Task: estimate the DFT (r2SCAN) result for K₃W₄O₁₂ in Im3̄m.
Answer: misfit strain ε on the SrTiO₃(111) substrate (optimal simple match with symmetry preserved) 0.4 %